Simulation summary

At the r²SCAN level, Ir3Cu5 in P63/mmc, no. 194 shows a largest local moment of 0.35 μB, a μ_0M_s of 0.00 T, a magnitude of the spin polarization at the Fermi level of 0.00 % and an energy of the lowest non-ferromagnetic order relative to the ferromagnetic state of -7 meV per magnetic atom. According to r2SCAN+rVV10, β-Mo2N (100)/rhombohedral aluminum carbide (0001) has a shortest nearest-neighbor distance across the interface of 2.02 Å and an interface dipole potential of 0.95 eV. At the r2SCAN+rVV10 shifted to the HSE06 gap level, Ca2PbSe3 in Immm, no. 71 shows a long-wavelength refractive index of 2.73, a high-frequency dielectric constant of 7.43, a real part of the complex refractive index at 589 nm of 3.10, a double refraction at long wavelengths of 0.296, a birefringence at 589 nm of 0.713 and a direct absorption onset at α = 1 μm⁻¹ of 2.54 eV. At the r²SCAN level, Y5Ru2O12 in C2/m, no. 12 (calculated at 300 K) shows a median free path ℓ of the phonons that carry heat of 72 nm, a median speed of heat-carrying phonons of 3.5 km/s and a median relaxation time of heat-carrying phonons of 18 ps. At the r2SCAN+rVV10 level, Tl2InSn2Cl7 in Imm2, no. 44 shows an average volume of thallium atoms by Bader partitioning of 32.6 Å3, an average volume of indium atoms by Bader partitioning of 34.9 Å3, an average volume of tin atoms by Bader partitioning of 22.7 Å3 and an average volume of chlorine atoms by Bader partitioning of 33.7 Å3. According to r2SCAN+rVV10, O substituting for F in a sheet of AcFBrI (1 in 9) (remark: doubtful: it includes the strain energy of another functional's geometry) has a substitutional energy of 3.26 eV. At the r2SCAN+U level, K3Co2F7 in C2, no. 5 (calculated at 300 K) shows a ρc_v of 2.56 MJ/(m³ K). According to vdW-DF-cx, CsSnSbBr6 in P312, no. 149 has an electron band mass of 0.75 m_0. According to DFT-LDA, B19 TiPd has a formation energy per atom of -0.58 eV/atom. According to r²SCAN, CaYPt in C2/m, no. 12 has a reflectivity at 450 nm of 40 %, a reflectivity at 550 nm of 55 %, a reflectivity at 633 nm of 56 % and a reflectivity at 650 nm of 56 %. According to r²SCAN, a neutral As vacancy defect in alpha-quartz-type GaAsO4 (As-rich chemical potentials) has an unrelaxed formation energy E_f of 13.08 eV and a change in total magnetic moment of 1 μB. At the r²SCAN level, Engel's salt (KMgH9C2O10) shows an elastic modulus c45 of -0.4 GPa, an elastic modulus c46 of 9.2 GPa and an elastic modulus c56 of 0.7 GPa. According to r²SCAN, Ba3Ga2Si3 in Cmcm, no. 63 has a Fermi-level DOS projected onto Ba 5d orbitals (per eV per Ba atom) of 0.30, a Fermi-level DOS projected onto Ga 4s orbitals (per eV per Ga atom) of 0.016, a Fermi-level DOS projected onto Ga 4p orbitals (per eV per Ga atom) of 0.11 and a Fermi-level DOS projected onto Si 3p orbitals (per eV per Si atom) of 0.24. According to r²SCAN, HfAgAu6 in C2/m, no. 12 has an electric field gradient V_zz at Hf of 5.58 ×10²¹ V/m², a Hf quadrupolar coupling magnitude of 454 MHz, a maximum hafnium nuclear quadrupole resonance (NQR) frequency of 91.0 MHz, an electric field gradient V_zz at Ag of -0.67 ×10²¹ V/m² and an Ag-site field-gradient asymmetry parameter of 0.30. According to r2SCAN+rVV10, the Hf-ended orthorhombic perovskite-structured strontium hafnate (010)–palladium (001) interface (remark: this method failed a lab check: a work of adhesion's change between two substrates) has a work of separation W_sep of 1.50 J/m^2, an interfacial work of adhesion (bounded above by 2γ of the metal) of 1.50 J/m^2 and a Young's contact angle of 107 deg. According to r2SCAN, of the electrons alone, at long wavelengths, ZnAl2Te4 in I-4, no. 82 has an optical anisotropy Δn of 0.010 and an optical index n of 2.692.